Calculated properties

At the PBEsol level, orthorhombic ordered Ga0.5Al0.5 (#65) shows a cell volume V of 68.57 Å³, a number of atoms in the cell of 4 and a volume per atom of 17.14 Å³.

At the HSE06 level, 1T-zirconium diselenide shows a volume of the conventional unit cell of 84.60 Å³ and a number of atoms in the cell of 3.

At the vdW-DF3-opt2 level, tetragonal YCaS2 (#123) shows a unit cell volume of 85.35 Å³, a number of formula units Z of 1 and a volume per atom of 21.34 Å³.

At the PBEsol level, tetragonal HfY2P3 (#139) shows a cell volume V (Z = 2) of 242.5 Å³ and a volume per atom of 20.21 Å³.

At the MACE-MPA-0 (machine-learned potential) level, tetragonal NiCuTi4 (#123) shows a unit cell volume (6 atoms) of 90.44 Å³ and a volume per atom of 15.07 Å³.

At the r2SCAN level, cubic CmO2 (#225) shows a unit cell volume (12 atoms) of 159.2 Å³.

At the PBEsol level, orthorhombic ordered Hf0.25Ti0.75Si (#25) shows a unit cell volume of 119.7 Å³ and a number of atoms in the cell of 8.

According to MACE-MPA-0 (machine-learned potential), monoclinic ordered Zr0.5Ti0.5Si (#11) has a unit cell volume (8 atoms) of 130.6 Å³ and a volume per atom of 16.33 Å³.